When Tl4CoBr6 (space group Cc) is calculated with r2SCAN+U+rVV10, the net magnetic moment is 0.3 μB per atom.
We ran r2SCAN+rVV10 on 42.9Al2O3·37.1SiO2·20HfO2 glass (remark: a learned potential made the glass) and found that its density is 4.014 g/cm³, its Young's modulus is 123.433 GPa, its mean coordination of the cations is 4.668, its mean bond length is 1.828 Å and its formation energy is -3.198 eV/atom.
When LaZnInGa2 (space group Imm2) is calculated with PET-OMAD-S (machine-learned potential), the shear modulus (Hill average) is 20.43 GPa, the Young's modulus (Hill average) is 55.43 GPa, the Poisson's ratio (Hill average) is 0.357, the longitudinal speed of sound in a polycrystal is 3.543 km/s, the transverse speed of sound in a polycrystal is 1.671 km/s and the elastic Debye temperature is 203.5 K.
We ran r2SCAN+rVV10 on InAlTe2 (space group I4/mcm) and found that its electrons per atom (filled shells, In 5s) is 1.8, its band centre from the valence band top (filled shells, In 5s) is -3.80 eV, its electrons per atom (filled shells, In 5p) is 1.2, its electrons per atom (filled shells, Al 3p) is 1.8, its electrons per atom (filled shells, Te 5s) is 1.7 and its band centre from the valence band top (filled shells, Te 5s) is -11.23 eV.